At the DFT (r2SCAN) level, Au4Ga3Sb3 [P3m1] shows an energy above hull (E<sub>hull</sub>) of 84 meV per atom, an atomisation energy per atom of 3.06 eV/atom, a total DOS at the Fermi energy of 0.34 per eV per atom, a bare electronic specific heat coefficient γ of 8.1 mJ/(mol K²), a calculated density of 10.23 g cm⁻³ and a formation enthalpy with spin-orbit coupling of -0.086 eV/atom. According to DFT (r2SCAN), Y<sub>2</sub>Ni<sub>4</sub>InGe<sub>3</sub> [P-4m2] has an energy above hull (E<sub>hull</sub>) of 24 meV per atom, an atomisation energy per atom of 4.72 eV/atom, a total DOS at the Fermi energy of 0.53 per eV per atom, a bare electronic specific heat coefficient γ of 12.6 mJ/(mol K²) and a calculated density of 7.49 g cm⁻³. According to DFT (r2SCAN), Y4AlGe3 [Pmm2] has an energy above hull (E<sub>hull</sub>) of 33 meV per atom, an atomisation energy per atom of 4.85 eV/atom, a total DOS at the Fermi energy of 0.55 per eV per atom, a bare electronic specific heat coefficient γ of 10.24 mJ/(mol K²) and a calculated density of 5.36 g cm⁻³. According to DFT (r2SCAN), Ca<sub>19</sub>Ag<sub>8</sub>N<sub>7</sub> [Fm-3m] has an energy above hull (E<sub>hull</sub>) of 54 meV per atom, an atomisation energy per atom of 3.44 eV/atom, a total DOS at the Fermi energy of 0.55 per eV per atom, a bare electronic specific heat coefficient γ of 43.9 mJ/(mol K²) and a calculated density of 3.77 g cm⁻³. According to DFT (r2SCAN), Ba<sub>12</sub>Sr<sub>6</sub>Mg [R-3] has an energy above hull (E<sub>hull</sub>) of 51 meV per atom, an atomisation energy per atom of 1.92 eV/atom, a total DOS at the Fermi energy of 1.06 per eV per atom, a bare electronic specific heat coefficient γ of 47.5 mJ/(mol K²) and a calculated density of 3.07 g cm⁻³. According to DFT (r2SCAN), Li<sub>11</sub>GeAs<sub>5</sub> [Cm] has an energy above hull (E<sub>hull</sub>) of 14 meV per atom, an atomisation energy per atom of 2.81 eV/atom, a total DOS at the Fermi energy of 0.02 per eV per atom, a bare electronic specific heat coefficient γ of 0.9 mJ/(mol K²) and a calculated density of 3.10 g cm⁻³. At the DFT (r2SCAN) level, CaNbGe3 [P63/mmc] shows an energy above hull (E<sub>hull</sub>) of 80 meV per atom, an atomisation energy per atom of 4.47 eV/atom, a total DOS at the Fermi energy of 0.25 per eV per atom, a bare electronic specific heat coefficient γ of 3.00 mJ/(mol K²) and a calculated density of 5.71 g cm⁻³. At the DFT (r2SCAN) level, YbFe<sub>4</sub>Al<sub>8</sub> [I4/mmm] shows an energy above hull (E<sub>hull</sub>) of 0.0 meV per atom, an atomisation energy per atom of 4.15 eV/atom, a total DOS at the Fermi energy of 0.54 per eV per atom, a bare electronic specific heat coefficient γ of 16.5 mJ/(mol K²), a calculated density of 5.37 g cm⁻³ and a formation enthalpy with spin-orbit coupling of -0.357 eV/atom. At the DFT (r2SCAN) level, Ca<sub>3</sub>Pd<sub>2</sub>Au<sub>9</sub> [Immm] shows an energy above hull (E<sub>hull</sub>) of 26 meV per atom, an atomisation energy per atom of 3.78 eV/atom, a total DOS at the Fermi energy of 0.34 per eV per atom, a bare electronic specific heat coefficient γ of 11.1 mJ/(mol K²), a calculated density of 12.23 g cm⁻³ and a formation enthalpy with spin-orbit coupling of -0.554 eV/atom. At the DFT (r2SCAN) level, Sc<sub>2</sub>RhPd<sub>5</sub> [Pbam] shows an energy above hull (E<sub>hull</sub>) of 37 meV per atom, an atomisation energy per atom of 5.04 eV/atom, a total DOS at the Fermi energy of 0.80 per eV per atom, a bare electronic specific heat coefficient γ of 15.12 mJ/(mol K²) and a calculated density of 9.68 g cm⁻³. According to DFT (r2SCAN), Al<sub>2</sub>Am<sub>2</sub>SiO<sub>7</sub> [P2<sub>1</sub>] has an energy above hull (E<sub>hull</sub>) of 27 meV per atom, an atomisation energy per atom of 6.17 eV/atom, a total DOS at the Fermi energy of 0.06 per eV per atom, a bare electronic specific heat coefficient γ of 1.7 mJ/(mol K²), a calculated density of 6.92 g cm⁻³ and a formation enthalpy with spin-orbit coupling of -3.112 eV/atom. According to DFT (r2SCAN), Na<sub>2</sub>PdIn<sub>8</sub> [P4/mmm] has an energy above hull (E<sub>hull</sub>) of 29 meV per atom, an atomisation energy per atom of 2.56 eV/atom, a total DOS at the Fermi energy of 0.34 per eV per atom, a bare electronic specific heat coefficient γ of 8.8 mJ/(mol K²) and a calculated density of 6.71 g cm⁻³. At the DFT (r2SCAN) level, Sc<sub>3</sub>RhSi<sub>3</sub> [Pnma] shows an energy above hull (E<sub>hull</sub>) of 0.0 meV per atom, an atomisation energy per atom of 5.52 eV/atom, a total DOS at the Fermi energy of 0.44 per eV per atom, a bare electronic specific heat coefficient γ of 7.21 mJ/(mol K²) and a calculated density of 4.47 g cm⁻³. At the DFT (r2SCAN) level, Ag2Ga3Al [C2/m] shows an energy above hull (E<sub>hull</sub>) of 100 meV per atom, an atomisation energy per atom of 2.90 eV/atom, a total DOS at the Fermi energy of 0.25 per eV per atom, a bare electronic specific heat coefficient γ of 3.48 mJ/(mol K²) and a calculated density of 6.97 g cm⁻³. According to DFT (r2SCAN), TaPt<sub>3</sub>Cu [C2/c] has an energy above hull (E<sub>hull</sub>) of 63 meV per atom, an atomisation energy per atom of 6.34 eV/atom, a total DOS at the Fermi energy of 0.45 per eV per atom, a bare electronic specific heat coefficient γ of 5.25 mJ/(mol K²), a calculated density of 18.4 g cm⁻³ and a formation enthalpy with spin-orbit coupling of -0.543 eV/atom. According to r2SCAN+rVV10, Sb<sub>16</sub>Se<sub>3</sub> [R-3m] has an energy above hull (E<sub>hull</sub>) of 13 meV per atom, an atomisation energy per atom of 2.84 eV/atom, a total DOS at the Fermi energy of 0.10 per eV per atom, a bare electronic specific heat coefficient γ of 4.6 mJ/(mol K²), a calculated density of 6.42 g cm⁻³ and a formation enthalpy with spin-orbit coupling of -0.061 eV/atom. At the DFT (r2SCAN) level, AuCd<sub>3</sub> [P6<sub>3</sub>cm] shows an energy above hull (E<sub>hull</sub>) of 0.0 meV per atom, an atomisation energy per atom of 1.83 eV/atom, a total DOS at the Fermi energy of 0.20 per eV per atom, a bare electronic specific heat coefficient γ of 1.84 mJ/(mol K²), a calculated density of 10.65 g cm⁻³ and a formation enthalpy with spin-orbit coupling of -0.176 eV/atom. Measurements on it find a density of 10.88 g/cm³ (Cu3P type, X-ray density, X-ray diffraction). At the DFT (r2SCAN) level, MgZrGaAl [Pmmm] shows an energy above hull (E<sub>hull</sub>) of 41 meV per atom, an atomisation energy per atom of 3.90 eV/atom, a total DOS at the Fermi energy of 0.26 per eV per atom, a bare electronic specific heat coefficient γ of 2.44 mJ/(mol K²) and a calculated density of 4.89 g cm⁻³. At the DFT (r2SCAN) level, Zr<sub>4</sub>ZnC<sub>2</sub>Sb [P-6m2] shows an energy above hull (E<sub>hull</sub>) of 116 meV per atom, an atomisation energy per atom of 5.99 eV/atom, a total DOS at the Fermi energy of 0.51 per eV per atom, a bare electronic specific heat coefficient γ of 9.68 mJ/(mol K²), a calculated density of 6.83 g cm⁻³ and a formation enthalpy with spin-orbit coupling of -0.739 eV/atom. At the DFT (r2SCAN) level, Ca2IrPd3Si4 [P-4m2] shows an energy above hull (E<sub>hull</sub>) of 55 meV per atom, an atomisation energy per atom of 5.04 eV/atom, a total DOS at the Fermi energy of 0.35 per eV per atom, a bare electronic specific heat coefficient γ of 8.4 mJ/(mol K²), a calculated density of 6.83 g cm⁻³ and a formation enthalpy with spin-orbit coupling of -0.806 eV/atom. According to DFT (r2SCAN), IrAl<sub>4</sub>Ge [I4<sub>1</sub>/amd] has an energy above hull (E<sub>hull</sub>) of 0.0 meV per atom, an atomisation energy per atom of 4.75 eV/atom, a total DOS at the Fermi energy of 0.29 per eV per atom, a bare electronic specific heat coefficient γ of 4.08 mJ/(mol K²), a calculated density of 5.85 g cm⁻³ and a formation enthalpy with spin-orbit coupling of -0.515 eV/atom. At the DFT (r2SCAN) level, MnAgAu<sub>6</sub> [Amm2] shows an energy above hull (E<sub>hull</sub>) of 59 meV per atom, an atomisation energy per atom of 3.42 eV/atom, a total DOS at the Fermi energy of 0.34 per eV per atom, a bare electronic specific heat coefficient γ of 6.32 mJ/(mol K²), a calculated density of 16.11 g cm⁻³ and a formation enthalpy with spin-orbit coupling of -0.095 eV/atom. According to DFT (r2SCAN), Sr2CuZn6Al [R-3m] has an energy above hull (E<sub>hull</sub>) of 78 meV per atom, an atomisation energy per atom of 2.19 eV/atom, a total DOS at the Fermi energy of 0.47 per eV per atom, a bare electronic specific heat coefficient γ of 11.0 mJ/(mol K²) and a calculated density of 5.32 g cm⁻³. According to DFT (r2SCAN), IrInGe [P4/nmm] has an energy above hull (E<sub>hull</sub>) of 30 meV per atom, an atomisation energy per atom of 4.73 eV/atom, a total DOS at the Fermi energy of 0.44 per eV per atom, a bare electronic specific heat coefficient γ of 3.09 mJ/(mol K²), a calculated density of 10.98 g cm⁻³ and a formation enthalpy with spin-orbit coupling of -0.260 eV/atom. At the DFT (r2SCAN) level, Zr<sub>3</sub>Co<sub>2</sub>Zn<sub>3</sub> [P-62m] shows an energy above hull (E<sub>hull</sub>) of 63 meV per atom, an atomisation energy per atom of 4.14 eV/atom, a total DOS at the Fermi energy of 0.69 per eV per atom, a bare electronic specific heat coefficient γ of 12.96 mJ/(mol K²) and a calculated density of 7.33 g cm⁻³. At the r2SCAN+rVV10 level, TaVS<sub>4</sub> [P2/m] shows an energy above hull (E<sub>hull</sub>) of 13 meV per atom, an atomisation energy per atom of 5.41 eV/atom, a total DOS at the Fermi energy of 0.30 per eV per atom, a bare electronic specific heat coefficient γ of 4.20 mJ/(mol K²), a calculated density of 5.10 g cm⁻³ and a formation enthalpy with spin-orbit coupling of -1.145 eV/atom. At the DFT (r2SCAN) level, NiPt<sub>3</sub> [Pmmn] shows an energy above hull (E<sub>hull</sub>) of 93 meV per atom, an atomisation energy per atom of 5.43 eV/atom, a total DOS at the Fermi energy of 1.15 per eV per atom, a bare electronic specific heat coefficient γ of 10.84 mJ/(mol K²), a calculated density of 18.55 g cm⁻³ and a formation enthalpy with spin-orbit coupling of -0.006 eV/atom. At the DFT (r2SCAN) level, MnAgAu<sub>4</sub> [P4/mmm] shows an energy above hull (E<sub>hull</sub>) of 25 meV per atom, an atomisation energy per atom of 3.46 eV/atom, a total DOS at the Fermi energy of 0.32 per eV per atom, a bare electronic specific heat coefficient γ of 4.56 mJ/(mol K²), a calculated density of 15.26 g cm⁻³ and a formation enthalpy with spin-orbit coupling of -0.161 eV/atom. At the DFT (r2SCAN) level, La<sub>2</sub>Mg<sub>3</sub>Al [R-3m] shows an energy above hull (E<sub>hull</sub>) of 14 meV per atom, an atomisation energy per atom of 3.01 eV/atom, a total DOS at the Fermi energy of 0.66 per eV per atom, a bare electronic specific heat coefficient γ of 9.30 mJ/(mol K²) and a calculated density of 3.95 g cm⁻³. At the DFT (r2SCAN) level, Ti<sub>3</sub>MoIr<sub>2</sub> [Cmmm] shows an energy above hull (E<sub>hull</sub>) of 0.0 meV per atom, an atomisation energy per atom of 6.47 eV/atom, a total DOS at the Fermi energy of 0.37 per eV per atom, a bare electronic specific heat coefficient γ of 5.16 mJ/(mol K²), a calculated density of 11.54 g cm⁻³ and a formation enthalpy with spin-orbit coupling of -0.808 eV/atom. According to DFT (r2SCAN), Zr<sub>6</sub>In<sub>2</sub>N [Fm-3m] has an energy above hull (E<sub>hull</sub>) of 79 meV per atom, an atomisation energy per atom of 5.50 eV/atom, a total DOS at the Fermi energy of 0.91 per eV per atom, a bare electronic specific heat coefficient γ of 19.35 mJ/(mol K²) and a calculated density of 7.19 g cm⁻³. According to DFT (r2SCAN), Nb<sub>3</sub>Mo<sub>2</sub>Rh [P4/mmm] has an energy above hull (E<sub>hull</sub>) of 23 meV per atom, an atomisation energy per atom of 6.23 eV/atom, a total DOS at the Fermi energy of 0.56 per eV per atom, a bare electronic specific heat coefficient γ of 7.98 mJ/(mol K²) and a calculated density of 9.63 g cm⁻³.